Calculated properties

VPt4Pd2 intermetallic (C2/m) by PET-MAD-S 1.6 (machine-learned potential) -> unit-cell volume 208.0 Å³, number of atoms in the cell 14
antifluorite magnesium silicide by SG4 -> unit-cell volume (12 atoms) 251.8 Å³
MnAsO4 (P21/c) by DFT (r2SCAN) -> unit-cell volume (12 atoms) 117.6 Å³
rock-salt germanium selenide (Fm-3m) by PET-MAD-S 1.6 (machine-learned potential) -> unit-cell volume 179.2 Å³, number of formula units Z 4
CoPtAl2 intermetallic (P4/mmm) by DFT-PBE -> unit-cell volume (Z = 1) 53.16 Å³
W2MnPtNi2 intermetallic (P4mm) by DFT-PBEsol (remark: not the ground state) -> unit-cell volume 78.56 Å³, number of atoms in the cell 6, volume per atom 13.09 Å³
FeNiGe4 (I4/mcm) by DFT (r2SCAN) -> unit-cell volume (Z = 4) 346.3 Å³
LiNbO3-type zinc metagermanate (R3c) by DFT (r2SCAN) -> unit-cell volume (hexagonal axes, Z = 6) 285.9 Å³
tantalum tungsten molybdenum sulfide (Ta2WMoS8) (Cm) by PBE+D3(BJ) -> unit-cell volume (24 atoms) 434.2 Å³
Pb2FeC6P6 (P-3) by rVV10 -> unit-cell volume (15 atoms) 346.2 Å³
Ge5C (P2/m) by GFN1-xTB (tight binding) -> unit-cell volume (Z = 2) 243.1 Å³
Ba6ThO8 (Fm-3m) by DFT (r2SCAN) -> unit-cell volume 1327 Å³, number of formula units Z 4